formula  space group  functional  result
La2O6U  P-3m1, #164  DFT-r2SCAN  cell volume V 130.6 Å³; number of atoms in the cell 9
hexagonal FeSn  -  DFT-PBE  unit cell volume (Z = 3) 108.2 Å³; volume per atom 18.03 Å³
Ge2Si  Cmcm, #63  DFT-r2SCAN  unit cell volume 560.6 Å³; number of formula units Z 8; volume per atom 23.36 Å³
CoCuP4W2  P-3m1, #164  DFT-PBEsol  volume of the conventional unit cell (8 atoms) 107.7 Å³; volume per atom 13.46 Å³
MgCd2HgSe4  Pmm2  DFT-PBEsol  cell volume 222.2 Å³; number of formula units Z 1
AgTaS2  P63mc  DFT-r2SCAN  cell volume V (8 atoms) 144.6 Å³
HfO6V2  Pbcn, #60  DFT-HSE06  unit cell volume 365.4 Å³; number of atoms in the cell 36
Br2Cl4Pb3  P212121, #19  r2SCAN+rVV10  unit cell volume 962.6 Å³; number of formula units Z 4; volume per atom 26.74 Å³
AlRh7  Fm-3m, #225  DFT-PBEsol  volume of the conventional unit cell 430.9 Å³; number of formula units Z 4; volume per atom 13.47 Å³
Rh2YZn3  P6/mmm, #191  BLYP  volume of the unit cell 104.8 Å³; number of atoms in the cell 6
AgCdInS3  Cm  DFT-HSE06  volume of the conventional unit cell (Z = 2) 301.1 Å³; volume per atom 25.09 Å³
In2SnS  I-42d  DFT (LDA)  conventional cell volume 472.0 Å³; number of atoms in the cell 16
Fe4CoCu3B4  Amm2  DFT-PBEsol  unit cell volume (24 atoms) 213.1 Å³; volume per atom 8.877 Å³
F5PtRh  Imma, #74  DFT-r2SCAN  unit-cell volume 432.3 Å³; number of formula units Z 4
Mg3Zn3S4Te2  P3m1  DFT-HSE06  cell volume V 293.0 Å³; number of formula units Z 1
monoclinic NaS2Sb  -  DFT-HSE06  unit cell volume 394.4 Å³; number of atoms in the cell 16